{"compound": "ReRuFeAl", "space_group": "F4̄3m", "method": "DFT-r2SCAN", "remark": "doubtful", "cell volume V [Å³]": 216.1, "number of atoms in the cell": 16}
{"compound": "Ca₈Bi₃SbO₂", "space_group": "Amm2", "method": "SevenNet-0 (machine-learned potential)", "volume of the unit cell [Å³]": 752.3, "number of atoms in the cell": 28}